Calculated properties

r2SCAN run on Na3Cr3SnS8 in R-3m finished: basal-plane hole effective mass = 2.4 m_0, c-axis hole effective mass = 8.3 m_0
r2SCAN+rVV10 run on PaZrI6 in P-31m finished: c-axis hole effective mass = 2.6 m_0
r2SCAN+U run on FeO6SrTe in P-31c finished: basal-plane hole effective mass = 3.4 m_0, c-axis hole effective mass = 5.1 m_0
r2SCAN+rVV10 run on MgTe2Zn in Pna2_1 finished: a-axis hole mass mh,a = 0.84 m_0, hole eff. mass (b direction) = 0.98 m_0, c-axis hole effective mass = 1.4 m_0
r2SCAN run on AuF6Sr in P-1 finished: hole effective mass at 4° from [111] = 5.0 m_0, hole effective mass at 7° from [11−1] = 28 m_0
r2SCAN run on Cl2CuFRb in I4/mcm finished: basal-plane hole effective mass = 1.0 m_0, c-axis hole effective mass = 2.2 m_0
r2SCAN+rVV10 run on AgCsSe2Zn in Cmme finished: hole eff. mass (b direction) = 0.64 m_0, a-axis hole mass mh,a = 0.84 m_0, c-axis hole effective mass = 5.3 m_0
r2SCAN run on dipotassium dimolybdate (K2Mo2O7) in P-1 finished: hole effective mass at 17° from [1−1−1] = 6.3 m_0, hole effective mass at 18° from [110] = 36 m_0, hole effective mass at 11° from [1−11] = 42 m_0
r2SCAN+rVV10 run on AgCl3Ge in R3c finished: basal-plane hole effective mass = 1.5 m_0, c-axis hole effective mass = 1.2 m_0
r2SCAN run on Ca5CuO6 in C2/m finished: mh* (14° from c*) = 7.0 m_0, hole eff. mass (b direction) = 8.7 m_0
r2SCAN+U run on CoNbO7Sr3 in Aea2 finished: a-axis hole mass mh,a = 0.63 m_0, hole eff. mass (b direction) = 0.64 m_0
r2SCAN+rVV10 run on C11H13NO3 in P-1 finished: hole effective mass at 29° from [111] = 6.1 m_0, hole effective mass at 17° from [1−1−1] = 11 m_0
r2SCAN run on NaC2N3 in P21/c finished: hole band mass in a direction inclined at 3° to [100] = 4.1 m_0, mh* (3° from c*) = 35 m_0
r2SCAN run on Li5AmO5 in C2/m finished: valence-band hole effective mass at an angle of 15° to the reciprocal axis a* = 5.3 m_0, hole effective mass at 15 degrees from the crystallographic c direction = 17 m_0, hole eff. mass (b direction) = 25 m_0
r2SCAN run on Ga4S7Sn in Pc finished: hole band mass in a direction inclined at 23° to [100] = 1.3 m_0, hole eff. mass (b direction) = 1.6 m_0, hole effective mass at 6° from [101] = 7.7 m_0
r2SCAN run on Na3S8TeY3 in R-3m finished: basal-plane hole effective mass = 0.78 m_0, c-axis hole effective mass = 4.2 m_0
r2SCAN run on InO6TeY in P-31c finished: basal-plane hole effective mass = 9.9 m_0, c-axis hole effective mass = 5.3 m_0
r2SCAN+rVV10 run on C6H2N10O10 in P2_1/c finished: valence-band hole effective mass at an angle of 6° to the reciprocal axis a* = 14 m_0
r2SCAN run on SrFePuN3 in P21/m finished: hole eff. mass (b direction) = 4.9 m_0, c-axis hole effective mass = 11 m_0
r2SCAN run on CeCs2Na2O4 in C2/m finished: hole effective mass at 23° from [101] = 4.2 m_0, hole eff. mass (b direction) = 12 m_0, hole effective mass at 15° from [10−1] = 26 m_0
r2SCAN run on Ba3F10Nb in Cmcm finished: c-axis hole effective mass = 27 m_0
r2SCAN+rVV10 run on CsH2I in Pmmn finished: hole eff. mass (b direction) = 2.0 m_0, a-axis hole mass mh,a = 3.0 m_0, c-axis hole effective mass = 3.5 m_0
r2SCAN run on Eu2Ge4K4O16U in P-1 finished: hole effective mass at 17° from the b axis = 6.4 m_0, hole effective mass at 18° from [110] = 37 m_0
r2SCAN+rVV10 run on diiodine tetroxide (IO2) in P2_1/c finished: hole effective mass at 12 degrees from the crystallographic c direction = 0.80 m_0, hole eff. mass (b direction) = 1.2 m_0, valence-band hole effective mass at an angle of 12° to the reciprocal axis a* = 1.3 m_0
r2SCAN+U run on F6Li2Mn2O in P-1 finished: hole effective mass at 20° from [1−10] = 6.0 m_0, hole effective mass at 8° from [110] = 18 m_0
r2SCAN run on Br3Ca6N2P in C2/m finished: hole band mass in a direction inclined at 15° to [100] = 9.4 m_0, hole eff. mass (b direction) = 11 m_0, mh* (15° from c*) = 24 m_0
r2SCAN run on PdAlPaO6 in P312 finished: basal-plane hole effective mass = 4.8 m_0, c-axis hole effective mass = 1.9 m_0
r2SCAN+rVV10 run on Cs3Li2PuCl9 in P-3m1 finished: basal-plane hole effective mass = 1.9 m_0
r2SCAN+U run on MgNi2O4 in Cm finished: hole eff. mass (b direction) = 1.7 m_0, a-axis hole mass mh,a = 2.2 m_0
r2SCAN+U run on BaCoO6Te in C2 finished: hole effective mass at 4° from [10−1] = 6.1 m_0, hole eff. mass (b direction) = 11 m_0, hole effective mass at 12° from [101] = 12 m_0
r2SCAN+U run on huntite-type samarium iron borate finished: basal-plane hole effective mass = 3.0 m_0, c-axis hole effective mass = 4.5 m_0
r2SCAN+rVV10 run on C14H12N6O6Zn in P2_1/c finished: a-axis hole mass mh,a = 3.1 m_0, hole eff. mass (b direction) = 9.8 m_0